DFT results

orthorhombic YF<sub>3</sub>, Cu diffusing interstitially, doubly positive, unpaired electrons: 1 | r²SCAN | migration energy (E<sub>m</sub>) parallel to [0 1 0] 1.70 eV | upper limit of the migration energy for three-dimensional diffusion 2.38 eV